Computed values

[DFT (r2SCAN)] hexagonal Sc₃Pd₂Al₃Si (P6̄2m): interband ε2 (0.5 eV) = 67, interband ε2 (0.75 eV) = 41, interband ε2 (1 eV) = 39, interband ε2 (1.25 eV) = 43, interband ε2 (1.5 eV) = 36, interband ε2 (2 eV) = 21
[r2SCAN+U] monoclinic Bi₂NiRuO₆ (P2₁/c): largest spin moment within a sphere = 1.68 μB, best other order less best altermagnet = -1.0 meV per magnetic atom
[PET-OMAD-S+D3(BJ) (machine-learned potential)] Zn3S2Te (P3m1), (11-20) surface, 4.0 Å film: surface energy = 0.52 J/m2
[DFT (r2SCAN)] Zn4Be3Si3O12 (P-43n): shear modulus = 55 GPa, Young's modulus = 132 GPa
[DFT (r2SCAN)] La2Fe3Sn5 (Pmma): volume = 23.5 Å³/atom
[r2SCAN+D3(BJ)] trigonal Au₃PO₄ (P3̄m1) (remark: without LO-TO splitting): highest zone-center phonon frequency = 951 cm-1
[r2SCAN+SOC] Ca4Ir4Ga2SiGe (I4mm): density of states within about 0.4 eV of the Fermi level = 0.403 states/eV per atom
[PET-MAD-S 1.6 (machine-learned potential)] monoclinic KZnHgAlS₄ (C2): highest zone-centre vibration of the computed cell = 462.4 cm⁻¹
[PBEsol+DMFT at 600 K] orthorhombic MgFe₃O₄ (Pmn2₁), double counting: following, bands: pbesol, kelvin: 600: magnetic ions' share of the states at the poorer edge of the gap by DMFT, taken as 0 if there is no gap or a wide band sets it = 0.00 %
[GLLB-SC] PtSiS (Pca21): calculated band gap = 1.79 eV
[r2SCAN+U, at the ground state's structure] calcite (CaCO₃): estimated depth of Ce³⁺'s 5d level below the conduction band = 1.68 eV
[r2SCAN+rVV10] monoclinic C₁₀H₂₂Cl₂CuN₂ (C2): field gradient Vzz (N) = -6.15 ×10²¹ V/m², field gradient's asymmetry (N) = 0.05, quadrupole coupling size (N) = 3.04 MHz, highest NQR line (N) = 2.32 MHz, field gradient Vzz (Cu) = -3.04 ×10²¹ V/m², field gradient's asymmetry (Cu) = 0.22
[DFT (r2SCAN)] rhombohedral CaBiO₃ (R3): largest longitudinal e = 0.72 C/m², largest longitudinal d = 7.0 pC/N, largest shear d = 14.3 pC/N, size of hydrostatic d = 5.7 pC/N, largest longitudinal g = 35.2 mV m/N, largest thickness coupling k2 = 2.6 %
[DFT (PBEsol)] rhombohedral Zn₂HfPbO₆ (R3): volume = 11.8 Å³/atom
[hybrid DFT (HSE06)] monoclinic K₂RuCl₄F₂ (C2/m): calculated band gap = 2.41 eV
[DFT (r2SCAN)] monoclinic Ca₄RhBi (C2/c): net spin moment (with spin-orbit coupling) = 0.22 μB per formula unit
[r2SCAN+rVV10 shifted to the HSE06 gap] monoclinic Er₂OBr₃ (C2/m) (remark: 4f levels left out): calculated onset above band gap = 0.15 eV, onset of direct absorption at 10 per μm = 1.87 eV, direct absorption at 589 nm = 18 per μm, efficiency of an ideal solar cell 0.5 μm thick by direct absorption = 25.8 %
[r2SCAN+rVV10] monoclinic Ba₄AgAsI₂ (P2/m): site moments (Ag) = 0.06 μB
[r2SCAN+rVV10] tetragonal ordered GdOI₀.₅Br₀.₅ (P4mm): electrons per atom (filled shells, Gd 5d) = 1.3, band centre from the valence band top (filled shells, Gd 5d) = -3.02 eV, electrons per atom (filled shells, Gd 4f) = 7.1, band centre from the valence band top (filled shells, Gd 4f) = -3.33 eV, electrons per atom (filled shells, O 2p) = 4.8, band centre from the valence band top (filled shells, O 2p) = -2.69 eV
[r2SCAN+U] triclinic V₅W₃O₂₀ (P1̄): elastic constant (C44) = 58.2 GPa, elastic constant (C55) = 36.8 GPa, elastic constant (C66) = 57.0 GPa, elastic constant (C14) = -9.5 GPa, elastic constant (C15) = 0.6 GPa, elastic constant (C16) = 0.8 GPa
[PBEsol+D3(BJ)] ordered GaTe₀.₅Se₀.₅, two-dimensional crystal, bilayer, one layer rotated by 180°, Se directly above Te: binding energy of the two layers = 0.321 J/m²
[r2SCAN shifted to the HSE06 gap] orthorhombic LaMgON (Pmc2₁): calculated onset above band gap = 0.34 eV, onset of direct absorption at 10 per μm = 3.61 eV, direct absorption at 589 nm = 0.00 per μm, efficiency of an ideal solar cell 0.5 μm thick by direct absorption = 13.4 %
[r2SCAN + SOC] orthorhombic Cu₂HgSnSe₄ (Pmn2₁), conduction electrons (remark: The undoped crystal's own electrons and holes change the coefficient by 10 μV/K or more up to 10¹⁸ per cm³ at 300 K, up to 10¹⁹ at 600 K and up to 10¹⁹ at 900 K, and the second set's often at heavier doping and lower temperature too. Those values hang on the gap, and on giving electrons and holes the same relaxation time. r2SCAN can close a real gap): Seebeck coefficient at 600 K (doping 1e+18 per cm³) = -69 μV/K, Seebeck coefficient at 600 K (doping 1e+19 per cm³) = -84 μV/K, Seebeck coefficient at 600 K (doping 1e+20 per cm³) = -66 μV/K
[DFT (r2SCAN)] orthorhombic ErPdP (Pnma): states at the Fermi level per eV per atom of its element (Er 5d) = 0.044, states at the Fermi level per eV per atom of its element (Pd 4d) = 0.009, states at the Fermi level per eV per atom of its element (P 3p) = 0.005